{"compound": "C2TaZr", "space_group": "R-3m", "method": "r²SCAN", "Cv (T = 50 K) [J/(mol K)]": 11.2, "Cv (T = 100 K) [J/(mol K)]": 31.2, "Cv (T = 200 K) [J/(mol K)]": 57.6, "Cv (T = 298 K) [J/(mol K)]": 74.0, "Cv (T = 600 K) [J/(mol K)]": 91.6, "Cv (T = 1000 K) [J/(mol K)]": 96.8}
{"compound": "Sr2Cu3AgSb4", "space_group": "P-4m2", "method": "r²SCAN", "energy above the ground-state hull [meV/atom]": 16, "cohesive energy (E_coh) [eV atom⁻¹]": 3.33, "Fermi-level density of states [per eV per atom]": 0.32, "γ_bare [mJ/(mol K²)]": 7.5, "mass density [g cm⁻³]": 6.84, "formation energy per atom including spin-orbit coupling [eV atom⁻¹]": -0.498}
{"compound": "AuCuGaMn", "space_group": "F-43m", "method": "r²SCAN", "energy above the ground-state hull [meV/atom]": 77, "cohesive energy (E_coh) [eV atom⁻¹]": 3.51, "Fermi-level density of states [per eV per atom]": 0.33, "γ_bare [mJ/(mol K²)]": 3.16, "mass density [g cm⁻³]": 10.82, "formation energy per atom including spin-orbit coupling [eV atom⁻¹]": -0.176}
{"compound": "LaRh3In2", "space_group": "P6/mmm", "method": "r²SCAN", "energy above the ground-state hull [meV/atom]": 0.0, "cohesive energy (E_coh) [eV atom⁻¹]": 4.84, "Fermi-level density of states [per eV per atom]": 0.59, "γ_bare [mJ/(mol K²)]": 8.28, "mass density [g cm⁻³]": 9.05}
{"compound": "ScTiNi", "space_group": "P-62m", "method": "PBEsol+DMFT", "electronic specific heat coefficient [mJ/(mol K²)]": 4.824}
{"compound": "CoIr2La8Ni", "space_group": "Cmmm", "method": "r²SCAN", "energy above the ground-state hull [meV/atom]": 55, "cohesive energy (E_coh) [eV atom⁻¹]": 4.95, "Fermi-level density of states [per eV per atom]": 0.76, "γ_bare [mJ/(mol K²)]": 21.5, "mass density [g cm⁻³]": 6.82, "formation energy per atom including spin-orbit coupling [eV atom⁻¹]": -0.353}
{"compound": "Bi4CuPd15", "space_group": "P4/mmm", "method": "r²SCAN", "energy above the ground-state hull [meV/atom]": 12, "cohesive energy (E_coh) [eV atom⁻¹]": 3.93, "Fermi-level density of states [per eV per atom]": 0.34, "γ_bare [mJ/(mol K²)]": 16.0, "mass density [g cm⁻³]": 12.46, "formation energy per atom including spin-orbit coupling [eV atom⁻¹]": -0.157}
{"compound": "CuAl5Te8", "space_group": "C2", "method": "r2SCAN+rVV10", "vibrational entropy at 50 K [J/(mol K)]": 87, "vibrational entropy at 100 K [J/(mol K)]": 210, "vibrational entropy at 200 K [J/(mol K)]": 393, "vibrational entropy at 298 K [J/(mol K)]": 519, "vibrational entropy at 600 K [J/(mol K)]": 753, "vibrational entropy at 1000 K [J/(mol K)]": 930}
{"compound": "Pd3Pt2", "space_group": "I4/mmm", "method": "PBEsol+DMFT", "electronic specific heat coefficient [mJ/(mol K²)]": 22.100}
{"compound": "a-Si58N42 (at.%, mass density 2.467 g cm⁻³)", "method": "r2SCAN+rVV10", "remark": "a learned potential made the glass", "phonon contribution to the entropy at 300 K [k_B per atom]": 1.58, "zero point energy E_ZP [meV/atom]": 93.1}
{"compound": "CaMnO6Te", "space_group": "P312", "method": "r2SCAN+U", "vibrational entropy at 50 K [J/(mol K)]": 7.2, "vibrational entropy at 100 K [J/(mol K)]": 31.5, "vibrational entropy at 200 K [J/(mol K)]": 90.9, "vibrational entropy at 298 K [J/(mol K)]": 147.6, "vibrational entropy at 600 K [J/(mol K)]": 277.2, "vibrational entropy at 1000 K [J/(mol K)]": 385.2}
{"compound": "CrO4RhZn", "space_group": "Imma", "method": "r2SCAN+U", "vibrational entropy at 50 K [J/(mol K)]": 4.2, "vibrational entropy at 100 K [J/(mol K)]": 21.7, "vibrational entropy at 200 K [J/(mol K)]": 67.9, "vibrational entropy at 298 K [J/(mol K)]": 112.7, "vibrational entropy at 600 K [J/(mol K)]": 214.9, "vibrational entropy at 1000 K [J/(mol K)]": 299.6}
{"compound": "AuCa4Pd3", "space_group": "Pmm2", "method": "r²SCAN", "energy above the ground-state hull [meV/atom]": 0.0, "cohesive energy (E_coh) [eV atom⁻¹]": 3.74, "Fermi-level density of states [per eV per atom]": 0.35, "γ_bare [mJ/(mol K²)]": 6.56, "mass density [g cm⁻³]": 5.92, "formation energy per atom including spin-orbit coupling [eV atom⁻¹]": -0.728}
{"compound": "CuNiO4Rh", "space_group": "Imma", "method": "r2SCAN+U", "energy above the ground-state hull [meV/atom]": 73, "Fermi-level density of states [per eV per atom]": 0.31, "γ_bare [mJ/(mol K²)]": 5.11, "mass density [g cm⁻³]": 6.48}
{"compound": "Pd3PtIn", "space_group": "P-1", "method": "r²SCAN", "energy above the ground-state hull [meV/atom]": 15, "cohesive energy (E_coh) [eV atom⁻¹]": 4.47, "Fermi-level density of states [per eV per atom]": 0.48, "γ_bare [mJ/(mol K²)]": 5.70, "mass density [g cm⁻³]": 13.21, "formation energy per atom including spin-orbit coupling [eV atom⁻¹]": -0.386}
{"compound": "B2CrW", "space_group": "I4_1md", "method": "r²SCAN", "energy above the ground-state hull [meV/atom]": 4, "cohesive energy (E_coh) [eV atom⁻¹]": 6.36, "Fermi-level density of states [per eV per atom]": 0.46, "γ_bare [mJ/(mol K²)]": 4.32, "mass density [g cm⁻³]": 11.32, "formation energy per atom including spin-orbit coupling [eV atom⁻¹]": -0.389}
{"compound": "Bi4Ru", "space_group": "P4/nbm", "method": "r2SCAN+rVV10", "energy above the ground-state hull [meV/atom]": 77, "cohesive energy (E_coh) [eV atom⁻¹]": 3.30, "Fermi-level density of states [per eV per atom]": 0.52, "γ_bare [mJ/(mol K²)]": 6.10, "mass density [g cm⁻³]": 11.73, "formation energy per atom including spin-orbit coupling [eV atom⁻¹]": 0.126}
{"compound": "amorphous Fe62B16Co12Si10", "method": "r²SCAN", "remark": "a learned potential made the glass", "phonon contribution to the entropy at 300 K [k_B per atom]": 2.98, "zero point energy E_ZP [meV/atom]": 49.2}
{"compound": "AlNb4Ti", "space_group": "P2_1/m", "method": "r²SCAN", "energy above the ground-state hull [meV/atom]": 84, "cohesive energy (E_coh) [eV atom⁻¹]": 5.77, "Fermi-level density of states [per eV per atom]": 1.00, "γ_bare [mJ/(mol K²)]": 14.16, "mass density [g cm⁻³]": 7.07}
{"compound": "La3RuBr3", "space_group": "I4132", "method": "r2SCAN+rVV10", "energy above the ground-state hull [meV/atom]": 11, "cohesive energy (E_coh) [eV atom⁻¹]": 4.92, "Fermi-level density of states [per eV per atom]": 0.60, "γ_bare [mJ/(mol K²)]": 9.87, "mass density [g cm⁻³]": 5.74}
{"compound": "LaFe4Al8", "space_group": "I4/mmm", "system": "-2.25% biaxial strain in the (001) plane", "method": "PBEsol+DMFT", "electronic specific heat coefficient [mJ/(mol K²)]": 126.50}
{"compound": "CrNi2Rh", "space_group": "F222", "system": "+2.4% biaxial strain in the (001) plane", "method": "PBEsol+DMFT", "electronic specific heat coefficient [mJ/(mol K²)]": 38.888}
{"compound": "Sc6Fe2Si", "space_group": "Immm", "method": "r²SCAN", "energy above the ground-state hull [meV/atom]": 98, "cohesive energy (E_coh) [eV atom⁻¹]": 4.44, "Fermi-level density of states [per eV per atom]": 0.72, "γ_bare [mJ/(mol K²)]": 15.21, "mass density [g cm⁻³]": 3.83}
{"compound": "AlGaNbTi", "space_group": "Pmmm", "method": "r²SCAN", "energy above the ground-state hull [meV/atom]": 44, "cohesive energy (E_coh) [eV atom⁻¹]": 4.83, "Fermi-level density of states [per eV per atom]": 0.53, "γ_bare [mJ/(mol K²)]": 4.96, "mass density [g cm⁻³]": 6.16}